Computed values

Task: estimate the r²SCAN result for pyrochlore Y2Pt2O7.
Answer: volume of the unit cell (88 atoms) 1057 Å³